Simulation summary

Fe5CoGa2 (space group Pbam)
functional: r2SCAN meta-GGA
first-stage gravimetric S uptake capacity: 2.7 %